First-principles data

[DFT (r2SCAN)] AlBaGa₂Si in Imm2 (remark: metallic, and in good metals electrons carry most of the heat): B/G ratio = 1.45, longitudinal sound velocity v_L = 4.74 km s⁻¹, v_t = 2.84 km s⁻¹, average sound speed v_avg = 3.14 km s⁻¹, T_D = 334 K, minimum lattice thermal conductivity = 0.74 W m⁻¹ K⁻¹
[r2SCAN+U] CoCs₂F₆K in Immm: B/G ratio = 2.42, longitudinal sound velocity v_L = 3.80 km s⁻¹, v_t = 1.96 km s⁻¹, average sound speed v_avg = 2.20 km s⁻¹, T_D = 249 K, minimum lattice thermal conductivity = 0.62 W m⁻¹ K⁻¹
[DFT (r2SCAN)] Ag₂S₅Sr₂Zr in C2/m: B/G ratio = 2.19, longitudinal sound velocity v_L = 4.78 km s⁻¹, v_t = 2.54 km s⁻¹, average sound speed v_avg = 2.84 km s⁻¹, T_D = 300 K, minimum lattice thermal conductivity = 0.69 W m⁻¹ K⁻¹
[DFT (r2SCAN)] Cu₁₀ScSr in Pmmm (remark: metallic, and in good metals electrons carry most of the heat): B/G ratio = 2.55, longitudinal sound velocity v_L = 4.77 km s⁻¹, v_t = 2.42 km s⁻¹, average sound speed v_avg = 2.71 km s⁻¹, T_D = 330 K, minimum lattice thermal conductivity = 0.89 W m⁻¹ K⁻¹